First-principles data

NaLi2(CO3)2 (space group P-1); r²SCAN; magnetization M: 0.09 μ_B/atom
GdRe₄Si₂ (space group Pnnm, #58); r²SCAN; magnetization M: 0.00 μ_B/atom
ScPtGa (space group Pnma, #62); r²SCAN; magnetization M: 0.00 μ_B/atom
MnCoNiAu₆ (space group Cm, #8); GGA-PBEsol; magnetization M: 0.69 μ_B/atom
Y₂CoSe (space group Cmcm, #63); r²SCAN; magnetization M: 0.00 μ_B/atom
K₃TeCl (space group Pnma, #62); r2SCAN+rVV10; magnetization M: 0.00 μ_B/atom
UNpFeIr (space group F4̄3m, #216); r²SCAN; magnetization M: 0.51 μ_B/atom
LaY₃Co₈P₈ (space group P4/mmm, #123); r²SCAN; magnetization M: 0.00 μ_B/atom